Calculated properties

formula  symmetry  functional  plasma frequency [eV]  Fermi velocity vF (rms) [×10⁵ m/s]  bulk resistivity × electron mean free path [×10⁻¹⁶ Ω m²]  ħω_p,min [eV]  max. plasma freq. [eV]  ρ0λ along the best axis [×10⁻¹⁶ Ω m²]
Sr₃LaPt₂  No. 12  r2SCAN  2.09  3.26  39.1  1.98  2.24  34.2
Au₃Si  No. 59  r2SCAN  5.52  9.01  15.0  4.84  6.22  12.5
Y₆C₂NSe₃  No. 12  r2SCAN  3.15  6.34  31.9  2.75  3.37  28.5
BaCm(PO4)2  C2/c  r2SCAN  0.72  0.78  81.9  0.41  0.98  50.2